Computed values

formula  space group  theory  result
Sr3Mn2O5  Cmmm, No. 65  r²SCAN  cell volume 281.1 Å³; number of formula units Z 2; volume per atom 14.06 Å³
ordered PbSn0.5Si0.5Cl6  C2, No. 5  PBE+D3(BJ)  cell volume (32 atoms) 969.2 Å³; volume per atom 30.29 Å³
VMnP2  Pmc2_1, No. 26  r²SCAN  cell volume 110.9 Å³; number of formula units Z 2
Cd2SSe  P3m1, No. 156  MACE-MPA-0+D3(BJ) (machine-learned potential)  cell volume 433.3 Å³; number of formula units Z 4; volume per atom 27.08 Å³
Ni12In6TaTe12  P-1, No. 2  r2SCAN+rVV10  cell volume (Z = 2) 1261 Å³; volume per atom 20.34 Å³
Ba2BiTaO6  R-3, No. 148  PBEsol  cell volume (hexagonal axes, Z = 3) 465.8 Å³
HfNiGe  F-43m, No. 216  SevenNet-l3i5 (machine-learned potential)  cell volume 204.2 Å³; number of formula units Z 4
CaNb2N2  R-3m, No. 166  r²SCAN  cell volume (hexagonal axes) 204.6 Å³; number of atoms in the cell 15; volume per atom 13.64 Å³
Ti2CN  R-3m, No. 166  PBEsol  cell volume (hexagonal axes) 115.0 Å³; number of formula units Z 3; volume per atom 9.586 Å³
PtNiSi  P3m1, No. 156  MACE-MPA-0 (machine-learned potential)  cell volume (Z = 2) 82.55 Å³
Ca2MgS3  Immm, No. 71  PBEsol  cell volume 249.6 Å³; number of formula units Z 2
Sr2GeTe2F2  P-4m2, No. 115  r²SCAN  cell volume (Z = 1) 183.3 Å³; volume per atom 26.19 Å³
(C2H6)(CH4)(HCl)2(PCl2F)  P-1, No. 2  r2SCAN+rVV10  cell volume (42 atoms) 572.5 Å³
Li2InBS4  Ama2, No. 40  PET-MAD-S 1.6 (machine-learned potential)  cell volume 606.2 Å³; number of formula units Z 4
Al2Sn2SeS3  Fmm2, No. 42  MACE-MPA-0 (machine-learned potential)  cell volume 786.5 Å³; number of formula units Z 4
NiBi2  C2/m, No. 12  r2SCAN+rVV10  cell volume 281.8 Å³; number of atoms in the cell 12
PbSn  Pmma, No. 51  PBEsol  cell volume (4 atoms) 151.5 Å³
HfMoZrCN2  Cmcm, No. 63  r²SCAN  cell volume (Z = 4) 277.0 Å³
Zr2MnB6  Pbam  r²SCAN  cell volume 339.8 Å³; number of atoms in the cell 36
AgBi2S3Cl  P2_1/m, No. 11  r²SCAN  cell volume (Z = 2) 345.9 Å³
Fe9Si12B3O40NH8  P1, No. 1  r2SCAN+U+rVV10  cell volume (73 atoms) 1013 Å³
CsCl-type MgAg  -  PBEsol  cell volume 35.34 Å³; number of formula units Z 1; volume per atom 17.67 Å³
I  C2/m, No. 12  r2SCAN+D3  cell volume 746.1 Å³; number of atoms in the cell 18; volume per atom 41.45 Å³
KO3Cl  R3m  PBE  cell volume (hexagonal axes, 15 atoms) 269.6 Å³